DFT results

We ran r²SCAN on Be2LiBS4 (space group Pmn2_1) and found that its least principal strain coefficient in a field along the polar axis is -0.2 pC/N, its largest coupling of a shear thickness vibration is 0.1 %, its largest transverse coefficient e31,f of a clamped film is 0.08 C/m² and its largest harvesting figure e31,f²/ε is 0.1 GPa.
We ran PBEsol on ScCuSe2 (space group P3m1) and found that its least principal strain coefficient in a field along the polar axis is 0.6 pC/N, its largest coupling of a shear thickness vibration is 0.8 %, its largest transverse coefficient e31,f of a clamped film is 0.25 C/m² and its largest harvesting figure e31,f²/ε is 0.3 GPa.